Task: estimate the r²SCAN result for AsSbSc₂ (R-3m, No. 166).
Answer: volume of the conventional unit cell (hexagonal axes) 275.3 Å³, number of formula units Z 3 and volume per atom 22.94 Å³

Task: estimate the r²SCAN result for γ-Ag₉In₄.
Answer: volume of the conventional unit cell (Z = 4) 978.1 Å³ and volume per atom 18.81 Å³

Task: estimate the GGA-PBEsol result for AgCu₃MgSc (R3m, No. 160).
Answer: volume of the conventional unit cell (hexagonal axes, Z = 3) 273.9 Å³

Q: What does r²SCAN give for O₈Pb₅Te (P2₁/c, No. 14)?
A: The volume of the conventional unit cell (56 atoms) is 977.2 Å³.

Task: estimate the r2SCAN+rVV10 result for AuS2Br (C2221).
Answer: volume of the conventional unit cell (Z = 4) 413.8 Å³ and volume per atom 25.86 Å³

Q: What does GGA-PBE give for NdNi₈P₄Si (Pmmn, No. 59)?
A: The volume of the conventional unit cell (Z = 2) is 355.6 Å³.

Q: What does MACE-MPA-0 (machine-learned potential) give for CaMgO₂ (Pmmn, No. 59)?
A: The volume of the conventional unit cell (Z = 2) is 95.20 Å³.

Q: What does r²SCAN give for HfIrNiRh (Pmmm, No. 47)?
A: The volume of the conventional unit cell is 57.65 Å³, the number of atoms in the cell is 4 and the volume per atom is 14.41 Å³.

Task: estimate the Stillinger-Weber (force field) result for beta-HgS.
Answer: volume of the conventional unit cell 201.0 Å³ and number of atoms in the cell 8

Task: estimate the GGA-PBEsol result for tetragonal SrHfO3 (I4/mcm).
Answer: volume of the conventional unit cell 269.4 Å³ and number of atoms in the cell 20

Q: What does LDA give for InPd₂Y (Fm-3m, No. 225)?
A: The volume of the conventional unit cell is 290.0 Å³ and the number of formula units Z is 4.

Task: estimate the GGA-PBE result for Ti3NbN4 (P4/mmm).
Answer: volume of the conventional unit cell (8 atoms) 79.37 Å³

Task: estimate the mBEEF result for GaInPSb (R3m, No. 160).
Answer: volume of the conventional unit cell (hexagonal axes) 328.2 Å³ and number of formula units Z 3

Task: estimate the r²SCAN result for HfNiTi (Ima2, No. 46).
Answer: volume of the conventional unit cell (Z = 4) 194.4 Å³

Task: estimate the MACE-MPA-0 (machine-learned potential) result for HfO₄Si (Cmmm, No. 65).
Answer: volume of the conventional unit cell 122.3 Å³, number of formula units Z 2 and volume per atom 10.19 Å³

Q: What does r2SCAN+rVV10 give for Na3Cd11 (Immm)?
A: The volume of the conventional unit cell is 673.7 Å³, the number of atoms in the cell is 28 and the volume per atom is 24.06 Å³.

Task: estimate the r2SCAN+SOC result for HfN₂SiTi₄ (P-6m2, No. 187).
Answer: volume of the conventional unit cell (Z = 1) 107.9 Å³

Task: estimate the LDA result for arsenolamprite (As).
Answer: volume of the conventional unit cell 174.2 Å³, number of atoms in the cell 8 and volume per atom 21.78 Å³

Task: estimate the r2SCAN+rVV10 result for Bi₂La₄O (I4/mmm, No. 139).
Answer: volume of the conventional unit cell 415.8 Å³ and number of formula units Z 2

Q: What does r²SCAN give for Ga4Al3InAs6Sb2 (Cm)?
A: The volume of the conventional unit cell (32 atoms) is 800.7 Å³ and the volume per atom is 25.02 Å³.

Task: estimate the r²SCAN result for CoF₆Ge (R-3, No. 148).
Answer: volume of the conventional unit cell (hexagonal axes, Z = 3) 283.7 Å³

Q: What does r²SCAN give for Ag₆Li₃Mg (P2₁/m, No. 11)?
A: The volume of the conventional unit cell (Z = 2) is 327.0 Å³.

Q: What does r²SCAN give for LuAlB2O6 (C2/c)?
A: The volume of the conventional unit cell is 338.0 Å³, the number of atoms in the cell is 40 and the volume per atom is 8.450 Å³.

Q: What does r²SCAN give for Pd₄Zn (R-3m, No. 166)?
A: The volume of the conventional unit cell (hexagonal axes, Z = 3) is 219.6 Å³.